We ran r²SCAN+U on monoclinic V6O13 (C2/m) and found that its C46 is -0.3 GPa.